DFT results

| Compound | Symmetry | Case | Functional | Elastic Debye temperature θD [K] |
|---|---|---|---|---|
| Rh2CuAl | P4/mmm | - | DFT (PBEsol) | 433.0 |
| MoCu2Ag | P4/mmm | - | DFT (PBEsol) | 340.5 |
| MoNi2Ru | P4/mmm | - | HSE06 hybrid DFT | 461.3 |
| SrPtAs2 | P2/m | - | HISS | 242.4 |
| SrNb2O6 | C2/m | - | DFT (PBEsol) | 427.0 |
| YLuBi2O8 | P-1 | 2 + 2 superlattice | DFT (PBEsol) | 366.3 |